* Mg replacing Ge or Si at the interface between Si0.75Ge0.25 and the Si(110) substrate, 1.19×10¹⁴ per cm²: r²SCAN (remark: another sort of site lies lower; the alloy is an ordered stand-in) E(Si site, interior of Si) − E(main interface site) 0.20 eV, interstitial site energy in the bulk-like region of Si, referenced to the main interfacial site -0.03 eV, relative energy when substituting for Si in the 5th Si atomic layer (main interface site = 0) 0.20 eV, energy for Si-site substitution in the third atomic layer of Si with respect to the main interfacial site 0.18 eV, interstitial site energy at the interface, referenced to the main interface site -0.02 eV, energy with respect to the main interfacial site when replacing Si in the first atomic layer of silicon 0.03 eV
* interfacial P_Ge or P_Si defect in the Ge/Si(111) heterostructure, 1.95×10¹⁴ per cm²: r²SCAN E(Ge site, interior of Ge) − E(main interface site) 0.33 eV
* Al_Si at the NiSi(100)/Si(111) interface, 1.3×10¹⁴ per cm²: r²SCAN (remark: the contact is strongly strained; an idealized interface; this method failed its lab check) E(Si site, interior of Si) − E(main interface site) 1.54 eV, E(Si site, 6th atomic layer of Si) − E(main interface site) 1.31 eV, energy for Si-site substitution in the third atomic layer of Si with respect to the main interfacial site 0.88 eV, solute energy relative to the main interface site (Si site, second atomic layer on the Si side) 0.21 eV, energy with respect to the main interfacial site when replacing Si in the first atomic layer of silicon 0.44 eV, dopant energy on the Si lattice site in the second NiSi atomic layer from the interface, relative to the primary interface site 0.00 eV
* P in place of Si at the interface of C49-TiSi2(021) on Si(110), 1.19×10¹⁴ per cm²: r²SCAN (remark: the contact is strongly strained; an idealized interface; this method failed its lab check) E(Si site, interior of Si) − E(main interface site) 1.13 eV, relative energy when substituting for Si in the 5th Si atomic layer (main interface site = 0) 0.99 eV, energy for Si-site substitution in the third atomic layer of Si with respect to the main interfacial site 0.74 eV, energy with respect to the main interfacial site when replacing Si in the first atomic layer of silicon 0.15 eV, substitutional site energy on the Si site in the fourth atomic layer of C49-TiSi2, relative to the main interface site 0.00 eV, E_bulk − E_interface for a substitutional dopant on the Si site of C49-TiSi2, with E_interface taken at the main interface site 0.61 eV
* Cl as an interstitial at the interface of NiSi2(001) on Si(001), 1.69×10¹⁴ per cm²: r²SCAN (remark: another sort of site lies lower; a lone dopant may differ; an idealized interface; this method failed its lab check) interstitial site energy in the bulk-like region of Si, referenced to the main interfacial site 1.73 eV, interstitial site energy at the interface, referenced to the main interface site 0.00 eV, relative energy of the impurity substituting for Si at the interface, referenced to the main interface site -0.37 eV, relative energy of an interstitial in the bulk of NiSi2 (main interface site as zero) 4.27 eV, site energy when replacing silicon in the interior of NiSi2, with the main interface site taken as zero 1.94 eV
* Bi in place of Ge or Si at the interface of Si0.5Ge0.5 on Ge(001), 1.55×10¹⁴ per cm²: HSE (remark: the alloy is an ordered stand-in) E(Ge site, interior of Ge) − E(main interface site) 0.08 eV, E(Ge site, 1st atomic layer of Si0.5Ge0.5) − E(main interface site) 0.00 eV, dopant energy on the Ge lattice site in the second Si0.5Ge0.5 atomic layer from the interface, relative to the primary interface site 0.01 eV, site energy when replacing germanium in the interior of Si0.5Ge0.5, with the main interface site taken as zero -0.03 eV
* C in place of Si at the interface of NiSi(010) on Si(001), 1.69×10¹⁴ per cm²: HSE (remark: another sort of site lies lower; an idealized interface; the same calculation in r2SCAN failed its lab check) E(Si site, interior of Si) − E(main interface site) 0.82 eV, energy for Si-site substitution in the third atomic layer of Si with respect to the main interfacial site 0.64 eV, interstitial site energy at the interface, referenced to the main interface site -0.37 eV, E(Si site, 1st atomic layer of NiSi) − E(main interface site) 0.00 eV, site energy when replacing silicon in the interior of NiSi, with the main interface site taken as zero 2.89 eV
* substitutional Sb at the SiO2/Si(001) interface, Si site, dimer model, 1.69×10¹⁴ per cm²: HSE (remark: a nearly equal site gives another shift; energies inside the oxide are probably several eV too high; an idealized interface; this method failed its lab check) E(Si site, interior of Si) − E(main interface site) -0.01 eV, energy for Si-site substitution in the third atomic layer of Si with respect to the main interfacial site 0.03 eV, solute energy relative to the main interface site (Si site, second atomic layer on the Si side) 0.00 eV, site energy when replacing silicon in the interior of SiO2, with the main interface site taken as zero 5.38 eV
* La substituting for Ni at the NiSi(010)/Si(001) interface, 1.69×10¹⁴ per cm²: r²SCAN (remark: another sort of site lies lower; a lone dopant may differ; an idealized interface; this method failed its lab check) dopant energy on the Ni lattice site in the second NiSi atomic layer from the interface, relative to the primary interface site 0.00 eV, E(Si site, 1st atomic layer of NiSi) − E(main interface site) -0.04 eV, dopant energy on the Si lattice site in the second NiSi atomic layer from the interface, relative to the primary interface site -0.16 eV, energy of the impurity replacing Ni in the third atomic layer of NiSi with respect to the main interface site 1.37 eV, site energy when replacing nickel in the interior of NiSi, with the main interface site taken as zero 3.02 eV, site energy when replacing silicon in the interior of NiSi, with the main interface site taken as zero 2.30 eV
* Se in place of Ge at the interface of NiGe(101) on Ge(111), 1.79×10¹⁴ per cm²: r²SCAN (remark: an idealized interface; this method failed its lab check) E(Ge site, interior of Ge) − E(main interface site) 2.64 eV, E(Ge site, 6th atomic layer of Ge) − E(main interface site) 2.52 eV, energy for Ge-site substitution in the third atomic layer of Ge with respect to the main interfacial site 2.03 eV, energy with respect to the main interfacial site when replacing Ge in the first atomic layer of germanium 1.59 eV, relative energy of the impurity substituting for Ge at the interface, referenced to the main interface site 0.48 eV, E(Ge site, 1st atomic layer of NiGe) − E(main interface site) 0.00 eV
* Ga substituting for Si at the Ag(111)/Si(111) interface, 1.95×10¹⁴ per cm²: r²SCAN (remark: another sort of site lies lower; an idealized interface; this method failed its lab check) E(Si site, interior of Si) − E(main interface site) 0.48 eV, E(Si site, 6th atomic layer of Si) − E(main interface site) 0.44 eV, energy for Si-site substitution in the third atomic layer of Si with respect to the main interfacial site 0.32 eV, solute energy relative to the main interface site (Si site, second atomic layer on the Si side) 0.21 eV, energy with respect to the main interfacial site when replacing Si in the first atomic layer of silicon 0.00 eV, energy with respect to the main interfacial site when replacing Ag in the first atomic layer of silver -0.51 eV
* Pd substituting for Mo at the MoSi2(110)/Si(001) interface, 1.12×10¹⁴ per cm²: HSE (remark: another sort of site lies lower; a nearly equal site gives another shift; an idealized interface; the same calculation in r2SCAN failed its lab check) interstitial site energy at the interface, referenced to the main interface site -0.71 eV, dopant energy on the Mo lattice site in the second MoSi2 atomic layer from the interface, relative to the primary interface site -0.03 eV, site energy when replacing molybdenum in the interior of MoSi2, with the main interface site taken as zero 1.52 eV